DFT results

Crystal & Space group & Theory & Unit cell volume (Z = 8) [Å³] \\
\hline
CdAs$_2$ (cadmium diarsenide) & #96 & HSE06 & 662.2 \\